InAlO3 [Pnma], holes by r2SCAN with spin–orbit coupling => thermoelectric power at 600 K and a carrier density of 1e+18 cm⁻³ 832 μV/K, thermoelectric power at 600 K and a carrier density of 1e+19 cm⁻³ 634 μV/K, thermoelectric power at 600 K and a carrier density of 1e+20 cm⁻³ 436 μV/K, thermoelectric power at 600 K and a carrier density of 1e+21 cm⁻³ 244 μV/K
PtHg4 [#229], electrons by HSE06 with spin–orbit coupling => thermoelectric power at 600 K and a carrier density of 1e+18 cm⁻³ 33 μV/K, thermoelectric power at 600 K and a carrier density of 1e+19 cm⁻³ 33 μV/K, thermoelectric power at 600 K and a carrier density of 1e+20 cm⁻³ 33 μV/K, thermoelectric power at 600 K and a carrier density of 1e+21 cm⁻³ 7 μV/K
ZnSeO4 [#63], electrons by r2SCAN with spin–orbit coupling => thermoelectric power at 600 K and a carrier density of 1e+18 cm⁻³ -464 μV/K, thermoelectric power at 600 K and a carrier density of 1e+19 cm⁻³ -270 μV/K, thermoelectric power at 600 K and a carrier density of 1e+20 cm⁻³ -104 μV/K
Mg2SnS4 [#62], holes by HSE06 with spin–orbit coupling => thermoelectric power at 600 K and a carrier density of 1e+18 cm⁻³ 724 μV/K, thermoelectric power at 600 K and a carrier density of 1e+19 cm⁻³ 526 μV/K, thermoelectric power at 600 K and a carrier density of 1e+20 cm⁻³ 331 μV/K, thermoelectric power at 600 K and a carrier density of 1e+21 cm⁻³ 151 μV/K
SrMgSn [#62], holes by HSE06 with spin–orbit coupling => thermoelectric power at 600 K and a carrier density of 1e+18 cm⁻³ -41 μV/K, thermoelectric power at 600 K and a carrier density of 1e+19 cm⁻³ -21 μV/K, thermoelectric power at 600 K and a carrier density of 1e+20 cm⁻³ 80 μV/K, thermoelectric power at 600 K and a carrier density of 1e+21 cm⁻³ 43 μV/K
Na2SeO4 [#70], holes by r2SCAN with spin–orbit coupling (remark: The holes are so heavy that they may hop rather than move in bands, which the calculation assumes) => thermoelectric power at 600 K and a carrier density of 1e+18 cm⁻³ 821 μV/K, thermoelectric power at 600 K and a carrier density of 1e+19 cm⁻³ 623 μV/K, thermoelectric power at 600 K and a carrier density of 1e+20 cm⁻³ 424 μV/K, thermoelectric power at 600 K and a carrier density of 1e+21 cm⁻³ 224 μV/K
beta-Ba3Y(BO3)3, holes by HSE06 with spin–orbit coupling (remark: The holes are so heavy that they may hop rather than move in bands, which the calculation assumes) => thermoelectric power at 600 K and a carrier density of 1e+18 cm⁻³ 796 μV/K, thermoelectric power at 600 K and a carrier density of 1e+19 cm⁻³ 597 μV/K, thermoelectric power at 600 K and a carrier density of 1e+20 cm⁻³ 398 μV/K, thermoelectric power at 600 K and a carrier density of 1e+21 cm⁻³ 196 μV/K
LaWBO6 [#4], electrons by r2SCAN with spin–orbit coupling => thermoelectric power at 600 K and a carrier density of 1e+18 cm⁻³ -760 μV/K, thermoelectric power at 600 K and a carrier density of 1e+19 cm⁻³ -561 μV/K, thermoelectric power at 600 K and a carrier density of 1e+20 cm⁻³ -363 μV/K, thermoelectric power at 600 K and a carrier density of 1e+21 cm⁻³ -165 μV/K
TbAgSe2 [#109], electrons by DFT-HSE06 => thermoelectric power at 600 K and a carrier density of 1e+18 cm⁻³ -395 μV/K, thermoelectric power at 600 K and a carrier density of 1e+19 cm⁻³ -209 μV/K, thermoelectric power at 600 K and a carrier density of 1e+20 cm⁻³ -107 μV/K, thermoelectric power at 600 K and a carrier density of 1e+21 cm⁻³ -99 μV/K
orthorhombic SiP2 [#55], electrons by r2SCAN with spin–orbit coupling => thermoelectric power at 600 K and a carrier density of 1e+18 cm⁻³ -650 μV/K, thermoelectric power at 600 K and a carrier density of 1e+19 cm⁻³ -453 μV/K, thermoelectric power at 600 K and a carrier density of 1e+20 cm⁻³ -263 μV/K, thermoelectric power at 600 K and a carrier density of 1e+21 cm⁻³ -104 μV/K
CaZn2F6 [#12], holes by HSE06 with spin–orbit coupling => thermoelectric power at 600 K and a carrier density of 1e+18 cm⁻³ 813 μV/K, thermoelectric power at 600 K and a carrier density of 1e+19 cm⁻³ 614 μV/K, thermoelectric power at 600 K and a carrier density of 1e+20 cm⁻³ 416 μV/K, thermoelectric power at 600 K and a carrier density of 1e+21 cm⁻³ 221 μV/K
ordered Ge0.125Si0.875O2 [#152], electrons by r2SCAN with spin–orbit coupling => thermoelectric power at 600 K and a carrier density of 1e+18 cm⁻³ -508 μV/K, thermoelectric power at 600 K and a carrier density of 1e+19 cm⁻³ -312 μV/K, thermoelectric power at 600 K and a carrier density of 1e+20 cm⁻³ -138 μV/K
ZnGaAlTeSe3 [#1], electrons by HSE06 with spin–orbit coupling => thermoelectric power at 600 K and a carrier density of 1e+18 cm⁻³ -451 μV/K, thermoelectric power at 600 K and a carrier density of 1e+19 cm⁻³ -272 μV/K, thermoelectric power at 600 K and a carrier density of 1e+20 cm⁻³ -153 μV/K, thermoelectric power at 600 K and a carrier density of 1e+21 cm⁻³ -75 μV/K
MoAl3 [#12], electrons by HSE06 with spin–orbit coupling => thermoelectric power at 600 K and a carrier density of 1e+18 cm⁻³ -102 μV/K, thermoelectric power at 600 K and a carrier density of 1e+19 cm⁻³ -127 μV/K, thermoelectric power at 600 K and a carrier density of 1e+20 cm⁻³ -100 μV/K
cubic Na3Bi, electrons by r2SCAN with spin–orbit coupling (remark: The undoped crystal's own electrons and holes change the coefficient by 10 μV/K or more up to 10¹⁸ per cm³ at 300 K, up to 10¹⁸ at 600 K and up to 10¹⁹ at 900 K, and the second set's often at heavier doping and lower temperature too. Those values hang on the gap, and on giving electrons and holes the same relaxation time. r2SCAN can close a real gap. HSE06 gives these bands no gap) => thermoelectric power at 600 K and a carrier density of 1e+18 cm⁻³ -73 μV/K, thermoelectric power at 600 K and a carrier density of 1e+19 cm⁻³ -89 μV/K
HfS2 [#11], electrons by HSE06 with spin–orbit coupling => thermoelectric power at 600 K and a carrier density of 1e+18 cm⁻³ -526 μV/K, thermoelectric power at 600 K and a carrier density of 1e+19 cm⁻³ -330 μV/K, thermoelectric power at 600 K and a carrier density of 1e+20 cm⁻³ -160 μV/K, thermoelectric power at 600 K and a carrier density of 1e+21 cm⁻³ -89 μV/K
LiHF2 [#166], holes by r2SCAN with spin–orbit coupling (remark: The holes are so heavy that they may hop rather than move in bands, which the calculation assumes) => thermoelectric power at 600 K and a carrier density of 1e+18 cm⁻³ 904 μV/K, thermoelectric power at 600 K and a carrier density of 1e+19 cm⁻³ 706 μV/K, thermoelectric power at 600 K and a carrier density of 1e+20 cm⁻³ 507 μV/K, thermoelectric power at 600 K and a carrier density of 1e+21 cm⁻³ 311 μV/K
YBiSn2O7 [Imma], holes by r2SCAN with spin–orbit coupling => thermoelectric power at 600 K and a carrier density of 1e+18 cm⁻³ 644 μV/K, thermoelectric power at 600 K and a carrier density of 1e+19 cm⁻³ 447 μV/K, thermoelectric power at 600 K and a carrier density of 1e+20 cm⁻³ 256 μV/K, thermoelectric power at 600 K and a carrier density of 1e+21 cm⁻³ 112 μV/K
Ge2O3 [#148], electrons by HSE06 with spin–orbit coupling => thermoelectric power at 600 K and a carrier density of 1e+18 cm⁻³ -739 μV/K, thermoelectric power at 600 K and a carrier density of 1e+19 cm⁻³ -541 μV/K, thermoelectric power at 600 K and a carrier density of 1e+20 cm⁻³ -342 μV/K, thermoelectric power at 600 K and a carrier density of 1e+21 cm⁻³ -146 μV/K
CaSnV2O8 [C2/m], holes by HSE06 with spin–orbit coupling => thermoelectric power at 600 K and a carrier density of 1e+18 cm⁻³ 714 μV/K, thermoelectric power at 600 K and a carrier density of 1e+19 cm⁻³ 516 μV/K, thermoelectric power at 600 K and a carrier density of 1e+20 cm⁻³ 321 μV/K, thermoelectric power at 600 K and a carrier density of 1e+21 cm⁻³ 148 μV/K
CdP4 [#14], electrons by r2SCAN with spin–orbit coupling (remark: The undoped crystal's own electrons and holes change the coefficient by 10 μV/K or more up to 10¹⁸ per cm³ at 600 K and up to 10¹⁹ at 900 K, and the second set's often at heavier doping and lower temperature too. Those values hang on the gap, and on giving electrons and holes the same relaxation time. r2SCAN usually makes a gap too narrow. HSE06 gives these bands a gap of 1.03 eV) => thermoelectric power at 600 K and a carrier density of 1e+18 cm⁻³ -568 μV/K, thermoelectric power at 600 K and a carrier density of 1e+19 cm⁻³ -395 μV/K, thermoelectric power at 600 K and a carrier density of 1e+20 cm⁻³ -210 μV/K, thermoelectric power at 600 K and a carrier density of 1e+21 cm⁻³ -69 μV/K
Sr2SnO4 [#138], electrons by r2SCAN with spin–orbit coupling => thermoelectric power at 600 K and a carrier density of 1e+18 cm⁻³ -468 μV/K, thermoelectric power at 600 K and a carrier density of 1e+19 cm⁻³ -273 μV/K, thermoelectric power at 600 K and a carrier density of 1e+20 cm⁻³ -107 μV/K
B20 RhSn, holes by HSE06 with spin–orbit coupling => thermoelectric power at 600 K and a carrier density of 1e+18 cm⁻³ 44 μV/K, thermoelectric power at 600 K and a carrier density of 1e+19 cm⁻³ 44 μV/K, thermoelectric power at 600 K and a carrier density of 1e+20 cm⁻³ 46 μV/K, thermoelectric power at 600 K and a carrier density of 1e+21 cm⁻³ 51 μV/K
2H-AgGaO2 [P63/mmc], electrons by r2SCAN with spin–orbit coupling (remark: The undoped crystal's own electrons and holes change the coefficient by 10 μV/K or more up to 10¹⁸ per cm³ at 900 K, and the second set's often at heavier doping and lower temperature too. Those values hang on the gap, and on giving electrons and holes the same relaxation time. r2SCAN usually makes a gap too narrow. HSE06 gives these bands a gap of 2.05 eV) => thermoelectric power at 600 K and a carrier density of 1e+18 cm⁻³ -459 μV/K, thermoelectric power at 600 K and a carrier density of 1e+19 cm⁻³ -265 μV/K, thermoelectric power at 600 K and a carrier density of 1e+20 cm⁻³ -101 μV/K